First-principles data

crystal  space group  method  total spin moment [μB/formula unit]
cesium niobium selenide CsNb6Se8  P-3  r2SCAN+rVV10  0.00